First-principles data

According to r2SCAN+rVV10, amorphous Zn49In35Ga16 oxide (remark: a learned potential made the glass) has a mass per unit volume of 6.10 g/cc.